Crystal	Space group	Method	Result
Hf2Zn	I4/mmm	DFT-r2SCAN	cell volume V (6 atoms) 117.1 Å³; volume per atom 19.52 Å³
TiHfCN	R3m	DFT-r2SCAN	cell volume (hexagonal axes, 12 atoms) 131.6 Å³; volume per atom 10.97 Å³
InPtCa$_{2}$N	P4/mmm	DFT (LDA)	unit-cell volume (5 atoms) 93.63 Å³
Nb$_{2}$TaC$_{3}$	P$\bar{6}$2c	DFT-r2SCAN	unit-cell volume 146.0 Å³; number of formula units Z 2; volume per atom 12.16 Å³
GaAl$_{4}$N$_{4}$As	I$\bar{4}$m2	PET-MAD-S 1.6 (machine-learned potential)	conventional cell volume (20 atoms) 249.7 Å³
Mg5Ta4O15	P1	DFT-r2SCAN	cell volume V (Z = 1) 266.4 Å³
TiPd3Si3Ge	Pm	DFT-PBEsol	cell volume (Z = 1) 118.9 Å³
caesium bismuthide (Cs$_{3}$Bi)	Fm$\bar{3}$m	DFT-r2SCAN	unit cell volume 824.4 Å³; number of formula units Z 4; volume per atom 51.52 Å³
Y2SiS	I41/amd	DFT-r2SCAN	conventional cell volume (Z = 4) 372.5 Å³
In$_{6}$Te$_{2}$SeS$_{12}$	I4/m	DFT-r2SCAN	unit cell volume (42 atoms) 1093 Å³
infinite-layer FeSrO$_{2}$	-	DFT-r2SCAN	volume of the conventional unit cell 54.92 Å³; number of atoms in the cell 4; volume per atom 13.73 Å³
B2 MnNi	-	DFT-PBEsol	unit-cell volume 23.64 Å³; number of atoms in the cell 2